Simulation summary

orthorhombic Ga3AlP2N2 (Pmm2, orthorhombic) / LAK (remark: doubtful: it includes the strain energy of another functional's geometry) / mixing enthalpy with respect to Pmm2 Ga3AlN4 and Pmm2 Ga3AlP4: 272.4 meV atom⁻¹